Crystal, Symmetry, Case, Theory, Remark, Result
Janus SnSeS, -, T/K = 300, r²SCAN+rVV10, -, κ_lat 8.6 W m⁻¹ K⁻¹; lattice thermal conductivity κ_l in the absence of isotopic disorder 8.7 W m⁻¹ K⁻¹; phonon thermal conductivity for a grain size of 100 nm 4.9 W m⁻¹ K⁻¹; lattice contribution to the thermal diffusivity 5.5 mm²/s; ρc_v 1.57 MJ/(m³ K); mode-heat-capacity-weighted average anharmonic linewidth as a percentage of frequency 2.1
Na2LiTlI4, Cmmm, -, r²SCAN+D3(BJ), -, total (electronic + ionic) dielectric constant 11.9
O66.67Hf16.67Si16.67 glass, -, substitutional Pb on the Hf site, DFT-HSE06, this method missed its lab check; a learned potential made the glass; only 3 of 6 sites gave a value, σ[ε_vert(+1→0) − E_VBM] over sites 0.23 eV
Ag2CoSc5, Pbam, -, DFT-r2SCAN, -, Drude plasma frequency 2.15 eV; rms Fermi velocity ⟨v_F²⟩^(1/2) 2.11 ×10⁵ m/s; ρ_0λ product 24.4 ×10⁻¹⁶ Ω m²; lowest plasma frequency ω_p 1.68 eV; highest plasma frequency ω_p in any direction 2.72 eV; best-axis ρλ 16.1 ×10⁻¹⁶ Ω m²
double perovskite NbTmBa2O6, -, -, "HSE06 with independent particles, at long wavelengths", -, Δn(ω→0) (IPA on HSE06 bands) 0.000; zero-frequency refractive index n(0) from HSE06 bands in the IPA 2.02
MnNiTeO6, P4_2nm, -, r²SCAN+U, -, 298 K rms displacement ⟨u_c²⟩^(1/2) of nickel atoms 0.052 Å; rms thermal displacement of Ni atoms normal to the c axis at 298 K 0.061 Å; 298 K rms displacement ⟨u_c²⟩^(1/2) of manganese atoms 0.048 Å; rms thermal displacement of Mn atoms normal to the c axis at 298 K 0.053 Å; 298 K rms displacement ⟨u_c²⟩^(1/2) of tellurium atoms 0.045 Å; rms thermal displacement of Te atoms normal to the c axis at 298 K 0.049 Å
Ni3Co2, I4/mmm, -, PET-OMat-S (machine-learned potential), -, lowest Γ-point phonon frequency excluding acoustic modes (imaginary reported as negative) 124.5 cm⁻¹
ScHfNbO6, P-31c, -, DFT-r2SCAN, -, lowest Γ-point phonon frequency excluding acoustic modes (imaginary reported as negative) 30.03 cm⁻¹; mean electronic dielectric constant ε_∞ 4.880; direction-averaged n(0) 2.209; n_e − n_o -0.241
Co2TaTiGe2, P4mm, -, DFT-PBEsol, -, heat of formation -0.55 eV per atom
SnNiCu2, P4/mmm, -, DFT-r2SCAN, -, reflectivity at 450 nm 49 %; reflectivity at 550 nm 56 %; reflectivity at 633 nm 58 %; reflectivity at 650 nm 59 %
Sn2InPt2, P6_3/mmc, -, DFT-r2SCAN, -, calculated band gap in the presence of spin-orbit coupling 0.00 eV
C13H17N3O4, P-1, -, r²SCAN+rVV10, -, occupation n_2p per N atom 2.9; mean energy of the filled nitrogen 2p states measured from the valence band edge -5.98 eV
Pb3Sc6Cd2Mg, C2/m, -, DFT-r2SCAN, -, volume per atom 22.8 Å³/atom
YHf3N4, Cmmm, -, DFT-r2SCAN, -, magnetic moment 0.00 μB per atom
ZnBeTe2, Cm, -, r²SCAN+rVV10, -, average atomic basin volume of zinc from Bader analysis 16.3 Å3; average atomic basin volume of beryllium from Bader analysis 3.2 Å3; average atomic basin volume of tellurium from Bader analysis 40.7 Å3
MgNaRb2F6, Fm-3m, -, DFT-r2SCAN, -, unscreened Drude ħω_p 1.04 eV; energy of the lowest-lying plasmon 1.04 eV; above-plasmon transparency window width 10.18 eV; solar-weighted absorptance of an optically thick sample 91 %; visible light transmittance of a 10 nm film 100 %; avg. Im ε_inter for λ from 800 to 2500 nm 0.69